First-principles data

compound, symmetry, method, result
orthorhombic Cd1 Hg1 Se3 Zn1, "Imm2, no. 44", PBEsol, volume of the unit cell (12 atoms) 317.0 Å³
orthorhombic Ag1 Au1 Mg2 O4, "Cmmm, no. 65", PBEsol, volume of the conventional unit cell 189.5 Å³; number of formula units Z 2; volume per atom 11.85 Å³